Calculated properties

[TPSS] TaMoNiAl (space group F-43m, no. 216): volume of the unit cell (Z = 4) = 234.9 Å³, volume per atom = 14.68 Å³